SiSbTe₃ [R3̄], two-dimensional (2D) nanosheet, layer count 1 by r2SCAN+D3(BJ) => cleavage energy E_cl 0.29 J m-2
MoVSe₂Te₂ [Pm], two-dimensional (2D) nanosheet, 3L by r2SCAN+rVV10 => cleavage energy E_cl 0.43 J m-2
Ga4TeS3 [Cm], sheet, 2 layers by r2SCAN+D3(BJ) => cleavage energy E_cl 0.26 J m-2
TaSn₂S₂Se₄ [C2/m], two-dimensional (2D) nanosheet, layer count 1 by r2SCAN+D3(BJ) => cleavage energy E_cl 0.32 J m-2
NbSeSI₂ [P1̄], two-dimensional (2D) nanosheet, 2L by rVV10 => cleavage energy E_cl 0.33 J m-2
SnTiNb2S8 [Cm], sheet, 1 layer by rVV10 => cleavage energy E_cl 0.44 J m-2
InSbS [C2/m], sheet, 4 layers by PET-OMat-S+D3(BJ) (machine-learned potential) => cleavage energy E_cl 0.38 J m-2
LiTlCl₄ [C2/m], two-dimensional (2D) nanosheet, 3L by rVV10 => cleavage energy E_cl 0.25 J m-2